DFT results

Mn2SiSe4 (Pnma, orthorhombic) was studied in r²SCAN, where its volume of the conventional unit cell equals 642.6 Å³ and its number of formula units Z equals 4. Within r2SCAN+rVV10, La3Co2TlSn6 (Cmmm, orthorhombic) is found to have a unit cell volume of 589.7 Å³ and a number of atoms in the cell of 24. Within GGA-PBEsol, CaSrTi2O6 (Fm-3m, cubic) is found to have a unit-cell volume of 464.0 Å³, a number of formula units Z of 4 and a volume per atom of 11.60 Å³. Within MACE-MPA-0 (machine-learned potential), YAu2AgGa2 (P-3m1, trigonal) is found to have a cell volume (Z = 1) of 116.5 Å³ and a volume per atom of 19.41 Å³.